Simulation summary

crystal	space group	theory	remark	result
rhombohedral Hf4 Ti1	R-3m	DFT (PBEsol)	doubtful; another spin order may be lower	net moment per formula unit 1.45 μB
ScMnGe	P-62m	DFT (r2SCAN)	-	total spin moment per formula unit 0.00 μB
TiCo3Be2	P-3m1	DFT (r2SCAN)	-	total magnetic moment 0.00 μB per formula unit
orthorhombic Ir1 Ni5	Cmmm	BLYP	-	magnetic moment 3.32 μB/formula unit
cubic I3 Sb1 Tl6	Fm-3m	DFT (PBE)	-	total magnetic moment per formula unit 0.00 μB
triclinic Cu1 Ga1 S3 Se1 Sn1	P1	HSEsol	-	net moment per formula unit 0.00 μB
cubic Ru4 V3 Zr1	Im-3m	AM05	another spin order may be lower	magnetic moment per formula unit 1.77 μB
trigonal Bi1 In1 Mn1 Te4	P3m1	r²SCAN+rVV10	-	net magnetic moment 0.00 μB/formula unit
tetragonal Fe4 N1 Ni4	I4/mmm	DFT (r2SCAN)	-	total spin moment 13.48 μB per formula unit
trigonal Nb1 S26 Ti6 V7	P-3	DFT (r2SCAN)	the magnetic order is undecided	net magnetisation per formula unit 0.00 Bohr magnetons
monoclinic Al1 N1 O5 Si1 Y2	C2	DFT (r2SCAN)	-	total magnetic moment 0.00 μB/formula unit
orthorhombic Ca1 K4 O4 Zn1	I222	hybrid DFT (HSE06)	-	net magnetic moment 0.00 μB per formula unit
Th7Ni3	P63mc	DFT (r2SCAN)	-	magnetic moment per formula unit 0.00 μB
tetragonal Ir1 Th2 Zr2	I4/mmm	DFT (r2SCAN)	-	magnetic moment per formula unit 0.00 μB
hexagonal B4 Fe1 W1	P-6m2	DFT (r2SCAN)	-	total magnetic moment per formula unit 0.00 μB
monoclinic Ca4 Mg1 Ni3 O24 Si8	C2	r²SCAN+U	-	net magnetisation per formula unit 0.00 Bohr magnetons
triclinic Br3 Cs1 F2 Mo1 O1	P-1	rev-vdW-DF2	-	net magnetic moment 0.00 μB/formula unit
monoclinic C1 Mn2 O2 P2	C2/m	r²SCAN+rVV10	-	net moment 0.00 μB/formula unit
rhombohedral Br6 Ge1 Na2 Sn1	R3	r²SCAN+rVV10	-	net moment 0.00 μB/formula unit
hexagonal Hf1 La3 Sb5	P63/mcm	DFT (r2SCAN)	-	net magnetic moment 0.00 μB per formula unit
Sr2TiMnO6	P4/mmm	DFT (PBE)	not the ground state	total magnetic moment per formula unit 3.01 μB
NbVRh2Pt2Zn2	C222	DFT (r2SCAN)	another spin order may be lower	net magnetisation per formula unit 0.99 Bohr magnetons
tetragonal Co2 Pd1 Pt2	P41212	DFT (r2SCAN)	-	total spin moment 5.35 μB/formula unit
monoclinic Al7 N1 O9	C2/m	SCAN	-	magnetic moment 0.00 μB/formula unit
tetragonal La1 Lu1 Sb1	I4/mmm	DFT (r2SCAN)	-	total spin moment 0.00 μB per formula unit
hexagonal C48 Cr47 P1	P-62m	DFT (PBEsol)	-	net magnetic moment 0.00 μB per formula unit
tetragonal Sn1 Te1 Zr1	P4/nmm	r²SCAN+rVV10	-	magnetic moment per formula unit 0.00 μB
Ce3As2N2	R-3m	DFT (r2SCAN)	-	total magnetic moment 0.00 μB/formula unit
rhombohedral In2 N3 Ti5	R-3m	DFT (PBEsol)	-	magnetic moment 0.00 μB/formula unit
tetragonal Ti1 W7	P4/mmm	DFT (r2SCAN)	-	net magnetic moment 0.00 μB per formula unit
monoclinic Ba2 Ca1 Fe1 Se6	C2/m	DFT (r2SCAN)	another spin order may be lower	total spin moment 4.0 μB/formula unit
monoclinic Au3 Mn2 Pd4	C2/m	DFT (r2SCAN)	-	total magnetic moment 0.00 μB per formula unit